DFT results

Task: estimate the GGA-PBE result for LiSr4As2Te (space group I4/mcm).
Answer: unit-cell volume 1044 Å³, number of atoms in the cell 32 and volume per atom 32.63 Å³

Task: estimate the r²SCAN+rVV10 result for Ni₂SrO₄Br (space group #11).
Answer: unit-cell volume 251.8 Å³, number of formula units Z 2 and volume per atom 15.74 Å³

Task: estimate the r²SCAN result for AlLiRb₂F₆ (space group #123).
Answer: unit-cell volume 136.6 Å³ and number of atoms in the cell 10

Task: estimate the GGA-PBEsol result for InSb₂Se (space group #2).
Answer: unit-cell volume 245.3 Å³, number of formula units Z 2 and volume per atom 30.67 Å³

Task: estimate the GGA-PBEsol result for ordered In₀.₇₅Ga₀.₂₅P (space group #115).
Answer: unit-cell volume 192.0 Å³ and number of atoms in the cell 8

Task: estimate the GGA-PBEsol result for Ga₂Sr₃O₆ (space group #139).
Answer: unit-cell volume 297.6 Å³ and number of formula units Z 2

Task: estimate the r²SCAN result for Y₂LaSbN (space group #63).
Answer: unit-cell volume (20 atoms) 479.0 Å³

Task: estimate the r²SCAN result for zircon (ZrSiO₄).
Answer: unit-cell volume (24 atoms) 262.7 Å³

Q: What does r²SCAN give for CaCO3 (space group P321)?
A: The unit-cell volume (15 atoms) is 186.2 Å³ and the volume per atom is 12.41 Å³.

Task: estimate the MACE-MPA-0 (machine-learned potential) result for AlW₃Nb₄ (space group #47).
Answer: unit-cell volume 135.7 Å³ and number of atoms in the cell 8

Q: What does GGA-PBEsol give for GaIn₅As₂Sb₄ (space group #5)?
A: The unit-cell volume (24 atoms) is 751.5 Å³ and the volume per atom is 31.31 Å³.

Q: What does r²SCAN give for AlHoSiO (space group #129)?
A: The unit-cell volume is 137.4 Å³, the number of atoms in the cell is 8 and the volume per atom is 17.18 Å³.

Task: estimate the GGA-PBEsol result for TlCoCrO6 (space group P312).
Answer: unit-cell volume (9 atoms) 97.16 Å³

Task: estimate the r²SCAN+rVV10 result for Cs₈S₄H₇Se₃F (space group #6).
Answer: unit-cell volume (23 atoms) 623.1 Å³

Q: What does GGA-PBE give for CdTe?
A: The unit-cell volume (8 atoms) is 289.8 Å³.

Q: What does SG4 give for NiCoPd₂Ge₂ (space group #115)?
A: The unit-cell volume is 79.31 Å³ and the number of atoms in the cell is 6.